{"formula": "hexagonal Au₃Ag₃Sn₂", "sg": "P6̄m2, No. 187", "xc": "TM", "unit cell volume (Z = 1) [Å³]": 146.6, "volume per atom [Å³]": 18.33}
{"formula": "MoB2O6", "sg": "Cm", "xc": "r²SCAN", "unit cell volume [Å³]": 272.9, "number of atoms in the cell": 18}
{"formula": "orthorhombic In₂Ga₃P₂As₃", "sg": "Imm2, No. 44", "xc": "PBEsol", "unit cell volume [Å³]": 474.0, "number of formula units Z": 2, "volume per atom [Å³]": 23.70}
{"formula": "monoclinic Pt₂Cu", "sg": "C2/c, No. 15", "xc": "PBEsol", "unit cell volume [Å³]": 167.6, "number of atoms in the cell": 12, "volume per atom [Å³]": 13.97}
{"formula": "Ag7Au", "sg": "P-1", "xc": "r²SCAN", "unit cell volume (Z = 1) [Å³]": 138.4}
{"formula": "CdSiP2", "sg": "I-42d", "xc": "r²SCAN", "unit cell volume [Å³]": 339.4, "number of atoms in the cell": 16}
{"formula": "trigonal SiC", "sg": "P3m1, No. 156", "xc": "SevenNet-0 (machine-learned potential)", "unit cell volume [Å³]": 135.7, "number of formula units Z": 6}
{"formula": "orthorhombic Mn₅CoGa₂", "sg": "Pmn2₁, No. 31", "xc": "r²SCAN", "unit cell volume (16 atoms) [Å³]": 220.0}
{"formula": "orthorhombic PtNiGeSi", "sg": "Pmn2₁, No. 31", "xc": "PET-OMat-S (machine-learned potential)", "unit cell volume (8 atoms) [Å³]": 116.9}
{"formula": "MgTi3Ru4", "sg": "R-3m", "xc": "HSE06", "unit cell volume (hexagonal axes, 24 atoms) [Å³]": 341.7}
{"formula": "rhombohedral KMg₄As₃", "sg": "R3̄m, No. 166", "xc": "HSE06", "unit cell volume (hexagonal axes) [Å³]": 603.6, "number of formula units Z": 3}
{"formula": "orthorhombic Nd₂CuO₄", "sg": "Fmmm, No. 69", "xc": "PBEsol", "unit cell volume (Z = 4) [Å³]": 348.6, "volume per atom [Å³]": 12.45}
{"formula": "BaZn(PO4)F", "sg": "P1", "xc": "r²SCAN", "unit cell volume (Z = 2) [Å³]": 223.0}
{"formula": "tetragonal MgSnO₂", "sg": "P4mm, No. 99", "xc": "PBEsol+D3", "unit cell volume [Å³]": 196.2, "number of atoms in the cell": 12}
{"formula": "layered LiNbO₂", "xc": "PBEsol", "unit cell volume (Z = 2) [Å³]": 75.22}
{"formula": "monoclinic IrRhSi₂", "sg": "P2₁/m, No. 11", "xc": "SevenNet-l3i5 (machine-learned potential)", "unit cell volume [Å³]": 113.5, "number of formula units Z": 2}